SevenNet-l3i5 (machine-learned potential) gives intermetallic Sn2Al (space group I4/mmm, no. 139) a conventional cell volume (Z = 2) of 145.6 Å³.